First-principles data

Task: estimate the DFT-r2SCAN result for Ca2CoB10 [Pbam, #55].
Answer: cell volume V (Z = 2) 260.3 Å³ and volume per atom 10.01 Å³